{"compound": "Ni5Mo", "space_group": "#189", "system": "at 15 GPa", "method": "LAK", "density of states within about 0.2 eV of the Fermi level [states/eV per atom]": 1.033}
{"compound": "NiCe", "space_group": "#221", "method": "DFT-LDA", "density of states within about 0.2 eV of the Fermi level [states/eV per atom]": 2.568, "mean Fermi velocity [10⁵ m/s]": 1.955}
{"compound": "Al3InNSb3", "space_group": "#160", "method": "HSE06 hybrid DFT", "density of states within about 0.2 eV of the Fermi level [states/eV per atom]": 0.077}
{"compound": "Sc2FeAl4Ge2", "space_group": "I4/mmm", "system": "(100) surface, 6.0 Å film", "method": "EV93", "density of states within about 0.2 eV of the Fermi level [states/eV per atom]": 0.628}